CaIr4Si2 (P42/mnm) by GGA-PBEsol -> atomic volume 16 Å³ per atom